Ba2FeSbS5 (Pnma) was studied in r²SCAN+rVV10, where its mean Bader atomic volume of barium equals 26.6 Å3, its mean Bader atomic volume of iron equals 11.4 Å3, its mean Bader atomic volume of antimony equals 22.5 Å3 and its mean Bader atomic volume of sulfur equals 30.2 Å3. Within r²SCAN+U, BaNiO6SrW (F-43m) is found to have a mean Bader atomic volume of barium of 20.4 Å3, a mean Bader atomic volume of strontium of 16.4 Å3, a mean Bader atomic volume of nickel of 8.6 Å3, a mean Bader atomic volume of tungsten of 8.3 Å3 and a mean Bader atomic volume of oxygen of 12.4 Å3. Sr2Pd6Si (R-3m) was studied in r2SCAN, where its mean Bader atomic volume of strontium equals 16.5 Å3, its mean Bader atomic volume of palladium equals 20.4 Å3 and its mean Bader atomic volume of silicon equals 11.7 Å3. Within r²SCAN+rVV10, CaLa3Se8Y3 (R-3m) is found to have a mean Bader atomic volume of calcium of 13.4 Å3, a mean Bader atomic volume of lanthanum of 23.1 Å3, a mean Bader atomic volume of yttrium of 15.8 Å3 and a mean Bader atomic volume of selenium of 34.7 Å3. AgFSeSr (P4/nmm) was studied in r2SCAN, where its mean Bader atomic volume of silver equals 19.4 Å3, its mean Bader atomic volume of strontium equals 17.5 Å3, its mean Bader atomic volume of selenium equals 29.7 Å3 and its mean Bader atomic volume of fluorine equals 14.1 Å3. Within r2SCAN, ClGaO2Sr (C2/m) is found to have a mean Bader atomic volume of strontium of 17.8 Å3, a mean Bader atomic volume of gallium of 8.4 Å3, a mean Bader atomic volume of oxygen of 14.8 Å3 and a mean Bader atomic volume of chlorine of 32.8 Å3. Within r2SCAN, AlCo2La (P63/mmc) is found to have a mean Bader atomic volume of lanthanum of 25.8 Å3, a mean Bader atomic volume of cobalt of 20.7 Å3 and a mean Bader atomic volume of aluminum of 12.0 Å3. AuTiF6 (P-1) was studied in r²SCAN+U+rVV10, where its mean Bader atomic volume of gold equals 18.4 Å3, its mean Bader atomic volume of titanium equals 6.5 Å3 and its mean Bader atomic volume of fluorine equals 13.9 Å3. Au3CaMg9 (C2/m) was studied in r2SCAN, where its mean Bader atomic volume of calcium equals 16.3 Å3, its mean Bader atomic volume of magnesium equals 11.1 Å3 and its mean Bader atomic volume of gold equals 52.0 Å3. Within r2SCAN, Ba2NO3Pu (Immm) is found to have a mean Bader atomic volume of barium of 25.1 Å3, a mean Bader atomic volume of plutonium of 14.6 Å3, a mean Bader atomic volume of oxygen of 16.0 Å3 and a mean Bader atomic volume of nitrogen of 13.9 Å3. CoNi9Ge2 (P4/mmm) was studied in r2SCAN, where its mean Bader atomic volume of cobalt equals 10.3 Å3, its mean Bader atomic volume of nickel equals 10.7 Å3 and its mean Bader atomic volume of germanium equals 12.3 Å3. Within r²SCAN+rVV10, Ce4Sb3 (I-43d) is found to have a mean Bader atomic volume of cerium of 24.7 Å3 and a mean Bader atomic volume of antimony of 40.3 Å3. Within r²SCAN+rVV10, C12H8F3N3O (P-1) is found to have a mean Bader atomic volume of carbon of 8.8 Å3, a mean Bader atomic volume of hydrogen of 5.3 Å3, a mean Bader atomic volume of oxygen of 16.6 Å3, a mean Bader atomic volume of nitrogen of 15.2 Å3 and a mean Bader atomic volume of fluorine of 15.0 Å3. Li2S2SeU (C2/m) was studied in r2SCAN, where its mean Bader atomic volume of lithium equals 4.0 Å3, its mean Bader atomic volume of uranium equals 19.5 Å3, its mean Bader atomic volume of selenium equals 35.7 Å3 and its mean Bader atomic volume of sulfur equals 31.8 Å3. GePtSm (Pnma) was studied in r2SCAN, where its mean Bader atomic volume of samarium equals 17.6 Å3, its mean Bader atomic volume of platinum equals 24.6 Å3 and its mean Bader atomic volume of germanium equals 18.2 Å3. Within r2SCAN, Mg4NbPt5 (P4/mmm) is found to have a mean Bader atomic volume of magnesium of 5.1 Å3, a mean Bader atomic volume of niobium of 13.1 Å3 and a mean Bader atomic volume of platinum of 24.5 Å3. Within r²SCAN+rVV10, Cu2RbSc3Te6 (C2/m) is found to have a mean Bader atomic volume of rubidium of 31.6 Å3, a mean Bader atomic volume of copper of 15.0 Å3, a mean Bader atomic volume of scandium of 11.6 Å3 and a mean Bader atomic volume of tellurium of 41.2 Å3. Within r2SCAN, Ba6Pt2Zn (P-31m) is found to have a mean Bader atomic volume of barium of 43.7 Å3, a mean Bader atomic volume of platinum of 46.7 Å3 and a mean Bader atomic volume of zinc of 66.2 Å3. Within r2SCAN, Zr9Nb4O3 (P63/mmc) is found to have a mean Bader atomic volume of zirconium of 18.5 Å3, a mean Bader atomic volume of niobium of 22.0 Å3 and a mean Bader atomic volume of oxygen of 10.9 Å3. Within r2SCAN, CuMn5Se8 (F-43m) is found to have a mean Bader atomic volume of copper of 15.4 Å3, a mean Bader atomic volume of manganese of 11.9 Å3 and a mean Bader atomic volume of selenium of 28.1 Å3. CuInPPd4 (P4/mmm) was studied in r2SCAN, where its mean Bader atomic volume of palladium equals 16.5 Å3, its mean Bader atomic volume of copper equals 12.6 Å3, its mean Bader atomic volume of indium equals 15.2 Å3 and its mean Bader atomic volume of phosphorus equals 12.8 Å3. Within r2SCAN, Zr5Ga (Cmmm) is found to have a mean Bader atomic volume of zirconium of 20.8 Å3 and a mean Bader atomic volume of gallium of 25.1 Å3. Within r2SCAN, CrNiPt2 (I4/mmm) is found to have a mean Bader atomic volume of chromium of 9.4 Å3, a mean Bader atomic volume of nickel of 10.6 Å3 and a mean Bader atomic volume of platinum of 17.4 Å3. Within r²SCAN+U, Am5O12V2 (C2/m) is found to have a mean Bader atomic volume of americium of 17.3 Å3, a mean Bader atomic volume of vanadium of 6.9 Å3 and a mean Bader atomic volume of oxygen of 13.3 Å3.